Zr2Rh3Cd (P-3m1); DFT-r2SCAN; reflectance (450 nm) 44 %; reflectance (550 nm) 46 %; reflectance (633 nm) 47 %; reflectance (650 nm) 48 %
Ag$_{2}$Au$_{5}$Zn (I4/mmm, No. 139); DFT-r2SCAN; reflectance (450 nm) 43 %; reflectance (550 nm) 82 %; reflectance (633 nm) 89 %; reflectance (650 nm) 89 %
La$_{4}$AuSeS$_{2}$ (P2/m, No. 10); r2SCAN+rVV10; reflectance (450 nm) 16 %; reflectance (550 nm) 27 %; reflectance (633 nm) 54 %; reflectance (650 nm) 56 %
YMgSc$_{4}$Se$_{8}$ (R3m, No. 160); r2SCAN+rVV10; reflectance (450 nm) 30 %; reflectance (550 nm) 22 %; reflectance (633 nm) 20 %; reflectance (650 nm) 19 %